Simulation summary

InNb6Se2S6 (P-3, #147) | r2SCAN+rVV10 | magnetic moment: 0.00 μB per atom